When monoclinic CuCaSrO3 (C2/m) is calculated with r²SCAN and HSE06, the highest polar longitudinal optical phonon frequency is 675 1/cm. When tetragonal In6Pt4La (I-42m) is calculated with r²SCAN, the ΔHf is -0.75 eV atom⁻¹. When hexagonal SnCo3Sc2 (P6_3/mmc) is calculated with r²SCAN, the closest Co–Co contact distance is 2.35 Å, the nearest-neighbour Co–Sn distance is 2.65 Å and the nearest-neighbour Sc–Co distance is 2.95 Å. When orthorhombic AlMnSc (Imma) is calculated with r²SCAN, the ρ is 3.99 g/cc, the decomposition energy ΔEd (compound minus competing phases) is 12 meV per atom, the atomization energy per atom is 4.01 eV atom⁻¹ and the density of states at the Fermi level is 0.76 per eV per atom. When orthorhombic YAsTe (Pnma) (at 600 K) is calculated with r²SCAN+rVV10, the a-axis phonon thermal conductivity κph is 2.6 W/mK, the lattice thermal conductivity κl in the b direction is 3.5 W/mK and the lattice thermal conductivity along [001] is 2.1 W/mK. When triclinic MnAgNa2Cl6 (P1) is calculated with r²SCAN+U, the magnetisation μ0M is 0.20 T and the spin polarisation at the Fermi level is 100 %. We ran r²SCAN on orthorhombic Zn3AuCu (Cmcm) and found that its plasma frequency is 8.18 eV, its root-mean-square Fermi velocity is 12.4 ×10⁵ m/s, its resistivity–mean free path product (ρλ) is 9.42 ×10⁻¹⁶ Ω m², its minimum unscreened plasma frequency is 8.05 eV, its largest intraband plasma frequency is 8.35 eV and its resistivity × MFP along the best axis is 9.07 ×10⁻¹⁶ Ω m². We ran r²SCAN with HSE06 band edges on Ni on Ta's site in Ag2Ta4O11 (R-3c) (site 6b at 0 0 0) and found that its charge-state transition level (0/1+) referenced to the VBM is 0.79 eV, its charge-state transition level (0/1+) under the CBM is 3.34 eV, its charge-state transition level (1-/0) referenced to the VBM is 0.93 eV, its charge-state transition level (1-/0) under the CBM is 3.20 eV, its charge-state transition level (2-/1-) referenced to the VBM is 1.44 eV and its charge-state transition level (2-/1-) under the CBM is 2.69 eV. When rhombohedral Mo2VN3 (R32) is calculated with GGA-PBEsol (remark: without LO-TO splitting), the highest-frequency Γ mode without LO–TO splitting is 610 1/cm. When monoclinic RuNa2O3 (C2/c) is calculated with r²SCAN, the splitting between the top valence band and the next same-spin band is 0.01 eV. We ran r²SCAN+U on orthorhombic NiCu2F5 (Cmcm) and found that its rms displacement of Cu along the a axis at 298 K is 0.105 Å, its square root of the b-axis mean-square displacement of Cu at 298 K is 0.132 Å, its root-mean-square displacement of copper along the c axis at 298 K is 0.122 Å, its rms displacement of Ni along the a axis at 298 K is 0.092 Å, its square root of the b-axis mean-square displacement of Ni at 298 K is 0.113 Å and its root-mean-square displacement of nickel along the c axis at 298 K is 0.098 Å. We ran PET-OMat-S (machine-learned potential) on tetragonal CuTa3 (P4/mmm) and found that its lowest ω_opt(Γ) (< 0 if imaginary) is 96.66 1/cm.